According to r²SCAN+rVV10, NaSi2N3 (Cmc2_1, #36) (gap: HSE06, wavelength: 589, thickness: 500) has a calculated Kane energy of the transition across the least direct gap of 0.09 eV.
At the r²SCAN+rVV10 shifted to the HSE06 gap level, Sr3Sb2Te2S4 (R-3m, #166) shows a refractive index at long wavelengths of 3.16, an electronic permittivity of 10.0, a refractive index at 589 nm of 3.98, a birefringence at long wavelengths of 0.224, a birefringence at 589 nm of 0.724 and an onset of direct absorption at 1 per μm of 1.60 eV.
At the r²SCAN level, Pd3Be (Cmcm) shows an electrons per atom (filled shells, Pd 4d) of 9.3 and a band centre from the Fermi level (filled shells, Pd 4d) of -2.70 eV.
According to HSE06, a Ti_{Al} center in Hf12.5Al25O62.5 glass (remark: this method missed its lab check; a learned potential made the glass) has a standard deviation over sites of the vertical level above valence band (charge +1 to 0) of 0.27 eV, a standard deviation over sites of the vertical level above valence band (charge 0 to +1) of 0.22 eV and a standard deviation over sites of the vertical level above valence band (charge -1 to 0) of 0.47 eV.
At the r²SCAN level, K3SrEu2O6 (C2/m, #12) shows a volume of 17.2 Å³/atom.
According to r²SCAN+U, KCu2SnF8 (P-1) has a states at the Fermi level of 0.38 per eV per atom.
At the r²SCAN level, wurtzite AlP (P63mc) (remark: without LO-TO splitting) shows a highest zone-center phonon of 438 cm-1.
At the r²SCAN level, Ti6IrSb (Pm-3, #200) shows a volume of 16.6 Å³/atom.